First-principles data

crystal; symmetry; method; result
GeSiO4; C2; DFT (PBEsol); volume of the conventional unit cell (24 atoms) 375.5 Å³
VNb2Si2; P4/mbm; DFT (PBEsol); "unit cell volume 147.4 Å³; number of formula units Z 2; volume per atom 14.74 Å³"
Ti3CN2; I4/mmm; DFT (PBEsol); "conventional cell volume 113.8 Å³; number of atoms in the cell 12"
InS; Pnnm; DFT (PBE); "volume of the conventional unit cell 208.7 Å³; number of formula units Z 4"